First-principles data

compound & theory & 4p orbital population per Rb atom (occupied states) & normalized first moment of the occupied Rb 4p projected density of states about the VBM [eV] & 6s orbital population per Bi atom (occupied states) & normalized first moment of the occupied Bi 6s projected density of states about the VBM [eV] & 6p orbital population per Bi atom (occupied states) & normalized first moment of the occupied Bi 6p projected density of states about the VBM [eV] \\
\hline
Dion–Jacobson RbBiNb₂O₇ & r2SCAN meta-GGA & 6.0 & -8.95 & 1.8 & -7.61 & 1.3 & -3.27 \\